Crystal  Symmetry  System  Method  Result
CdCl2-type anhydrous magnesium chloride  -  +1.8% shear strain between [1-100] and [11-20]  r2SCAN+D3(BJ)  energy relative to the unstrained cell 0.648 meV/atom; shear stress 0.522 GPa
magnesium dicarbide  P42/mnm  +1.6% biaxial strain in the (110) plane  DFT (LDA)  energy relative to the unstrained cell 3.831 meV/atom; mean in-plane stress, positive in tension 3.226 GPa
ε-indium(II) selenide  -  +1.5% uniaxial strain along [11-20]  rVV10  energy relative to the unstrained cell 1.025 meV/atom; uniaxial stress, positive in tension 0.691 GPa
LuCuO2  P63/mmc  -0.5% biaxial strain in the (10-10) plane  r2SCAN+D3(BJ)-ATM  energy relative to the unstrained cell 0.674 meV/atom; mean in-plane stress, positive in tension -1.508 GPa
Mg3Zn4O7  R3m  +2% biaxial strain in the (0001) plane  DFT-PBEsol  energy relative to the unstrained cell 7.266 meV/atom; mean in-plane stress, positive in tension 4.846 GPa
Li6S2Se  I4/mmm  -1.5% biaxial strain in the (001) plane  PET-OMAD-S+D3(BJ) (machine-learned potential)  energy relative to the unstrained cell 2.054 meV/atom; mean in-plane stress, positive in tension -1.501 GPa
molybdenum dinitride  P63/mmc  +2.4% uniaxial strain along [1-100]  DFT (LDA)  energy relative to the unstrained cell 7.764 meV/atom; uniaxial stress, positive in tension 11.06 GPa
MgTi3Ru4  R-3m  +1% biaxial strain in the (0001) plane  PET-OMat-S (machine-learned potential)  energy relative to the unstrained cell 2.472 meV/atom; mean in-plane stress, positive in tension 2.652 GPa
K2Na2TiTe4  C222  -2% biaxial strain in the (100) plane  DFT-PBEsol  energy relative to the unstrained cell 1.458 meV/atom; mean in-plane stress, positive in tension -0.315 GPa
Ba2LaTaO6  C2/m  -0.5% uniaxial strain along [100]  CHGNet 0.3.0 (machine-learned potential)  energy relative to the unstrained cell 0.126 meV/atom; uniaxial stress, positive in tension -0.517 GPa
BaLaCuS2Se  Cmcm  +3% biaxial strain in the (100) plane  SevenNet-l3i5 (machine-learned potential)  energy relative to the unstrained cell 11.38 meV/atom; mean in-plane stress, positive in tension 2.155 GPa
wurtzite CdSe  P63mc  +2.25% shear strain between [11-20] and [0001]  Stillinger-Weber (force field)  energy relative to the unstrained cell 1.265 meV/atom; shear stress 0.649 GPa
polonium(IV) oxide  Fm-3m  +2% biaxial strain in the (001) plane  DFT (r2SCAN)  energy relative to the unstrained cell 13.06 meV/atom; mean in-plane stress, positive in tension 7.536 GPa
epsilon-Ti2N  P42/mnm  -3% biaxial strain in the (110) plane  MACE-MPA-0 (machine-learned potential)  energy relative to the unstrained cell 33.61 meV/atom; mean in-plane stress, positive in tension -15.35 GPa
HfSc2PdCu2Zn3  Amm2  +1.5% biaxial strain in the (001) plane, other dimensions held  PET-OMat-S (machine-learned potential)  energy relative to the unstrained cell 4.864 meV/atom; mean in-plane stress, positive in tension 3.041 GPa
Ga4B2As3Sb3  P3m1  +0.5% biaxial strain in the (0001) plane  PBEsol+D3(BJ)  energy relative to the unstrained cell 0.363 meV/atom; mean in-plane stress, positive in tension 0.641 GPa
Na2LaBiTeS3  Pm  +1% uniaxial strain along [001]  DFT-PBEsol  energy relative to the unstrained cell 0.437 meV/atom; uniaxial stress, positive in tension 0.537 GPa
1T-stannic sulfide  -  +1.6% uniaxial strain along [11-20]  r2SCAN+rVV10  energy relative to the unstrained cell 2.179 meV/atom; uniaxial stress, positive in tension 1.875 GPa
In3Ga2BSb6  P3m1  -2% biaxial strain in the (11-20) plane  DFT-PBEsol  energy relative to the unstrained cell 7.756 meV/atom; mean in-plane stress, positive in tension -2.011 GPa
Al2BAs3  Imm2  +1% biaxial strain in the (100) plane, other dimensions held  DFT (r2SCAN)  energy relative to the unstrained cell 2.884 meV/atom; mean in-plane stress, positive in tension 2.301 GPa
In3GaAs4  Amm2  +4.5% biaxial strain in the (001) plane  hybrid DFT (HSE06)  energy relative to the unstrained cell 35.56 meV/atom; mean in-plane stress, positive in tension 3.762 GPa
tetradymite (Bi2Te2S)  R-3m  +1.2% shear strain between [11-20] and [0001]  rVV10  energy relative to the unstrained cell 0.297 meV/atom; shear stress 0.242 GPa
Mg2Cd2HgTe5  R3m  -3.6% biaxial strain in the (0001) plane, other dimensions held  DFT-PBEsol  energy relative to the unstrained cell 27.25 meV/atom; mean in-plane stress, positive in tension -3.844 GPa
Cd4SSe3  R3m  -2% biaxial strain in the (0001) plane  r2SCAN+D3(BJ)  energy relative to the unstrained cell 6.161 meV/atom; mean in-plane stress, positive in tension -1.805 GPa